Calculated properties

tetragonal Pd5AgP (P4/mmm), (100) surface, outermost layer Pd2Ag, subsurface Pd3P by r2SCAN -> work function φ 4.49 eV
monoclinic NiB2O4 (nickel metaborate) (C2/c) by r²SCAN+U -> K_0 211 GPa
Rb12PuO7 (R-3) by r²SCAN+rVV10 -> E_form -1.42 eV atom⁻¹
monoclinic V3O7(OH) (P2_1/m) by r²SCAN+rVV10 -> V_zz at the H nucleus 4.02 ×10²¹ V/m², (V_xx − V_yy)/V_zz at the H site 0.05, abs(C_Q) for H 0.278 MHz, maximum hydrogen nuclear quadrupole resonance (NQR) frequency 0.212 MHz
monoclinic V3Hf2Ta3C8 (P2/m) by PBEsol -> ρ 11.44 g cm⁻³, mean nearest-neighbor separation 2.150 angstrom, lattice constant a 5.359 angstrom, cell length b 3.097 angstrom, lattice parameter c 10.21 angstrom, angle between the a and c axes of the conventional cell 100.1 degrees
tetragonal Ca4Zn (P-42_1c) by r2SCAN -> volume per atom 35.9 Å3/atom
CuAu-ordered GaSb0.5As0.5 (P-4m2) by r2SCAN -> ⟨ε_static⟩ 15.9, average polar phonon energy 32 meV, mean phonon frequency 20 meV
triclinic Gd3CuO6 (P-1), temperature: 300 by HSE06 -> four-phonon scattering fraction for heat-carrying phonons at 300 K (BTE, HSE06) 13.0 %, HSE06 BTE mean free path Λ_50 at 50% thermal conductivity accumulation at 300 K 27.7 nm